Calculated properties

GW (G₀W₀@HSE06) run on orthorhombic CuInSeS in I212121, #24 finished: quasiparticle weight at valence top = 0.74, quasiparticle weight at conduction bottom = 0.79
r2SCAN+SOC run on hexagonal Ca2Zn2SiGe in P-6m2, #187, neutral V_Ca, cell size N_atoms = 24 finished: density of states within about 0.4 eV of the Fermi level = 0.389 states/eV per atom
r2SCAN+DMFT at 600 K with a fixed double counting, paramagnetic run on Ti4MnC5 in I4/m, double counting: fixed, bands: r2scan, kelvin: 600 finished: paramagnet's gap by DMFT = 0.0 eV, lasting local moment by DMFT = 1.84 μB, instantaneous local moment by DMFT = 2.48 μB
r2SCANh run on rhombohedral RbCd4P2As in R-3m, #166 finished: computed smallest direct gap = 0.717 eV
DFT-r2SCAN run on orthorhombic SrPd2Ga5 in Immm, #71 finished: unscreened plasma energy of free electrons = 5.20 eV, least unscreened plasma energy over polarisations = 4.46 eV, lowest plasmon = 13.52 eV, plasmonic quality −ε1/ε2 at 633 nm = 0.56, sunlight absorbed by an opaque piece = 32 %, daylight through a 10 nm film = 21 %
r2SCAN+rVV10 with HSE06 band edges run on monoclinic Sr5SeS4 in C2/m, #12, F_S, 4i site, fractional coordinates 0.2, 0, 0.3, growth regime where this defect forms most readily (remark: further charges may be stable) finished: formation energy with Fermi level at valence band top (charge +1) = -1.99 eV, formation energy with Fermi level at valence band top (charge 0) = 1.25 eV
DFT-r2SCAN run on tetragonal Y2TiPd9 in P4/mmm, #123 finished: mean Bader basin volume (Y) = 13.1 Å³, mean Bader basin volume (Ti) = 9.8 Å³, mean Bader basin volume (Pd) = 17.8 Å³
PBE0 run on m-hafnium oxide, (Si_Hf + Al_Hf) complex (remark: the host may rearrange around Al_Hf–Si_Hf(+2); the host may rearrange around Al_Hf(+1)) finished: binding energy (positive if they attract) (Al_Hf(+1) + Si_Hf(+1) → Al_Hf–Si_Hf(+2)) = 0.71 eV
r2SCAN+rVV10 run on NaPtGa2 in Pnma finished: magnetic moment = 0.00 μB per atom
r2SCAN+rVV10 shifted to the HSE06 gap run on tetragonal CsRb2Hg2Br7 in I4/mmm, #139 finished: refractive index at 589 nm (across c) = 2.28, refractive index at 589 nm (along c) = 2.39
BEEF-vdW run on hexagonal CsAgSe in P63/mmc, #194 finished: volume = 34.9 Å³ per atom
r2SCAN with spin–orbit coupling run on monoclinic CaLaAl3O7 in P21, #4, electrons as charge carriers finished: highest power factor over relaxation time (300 K) = 3.0 ×10¹⁰ W/(m K² s), highest power factor over relaxation time (600 K) = 7.5 ×10¹⁰ W/(m K² s), highest power factor over relaxation time (900 K) = 11 ×10¹⁰ W/(m K² s)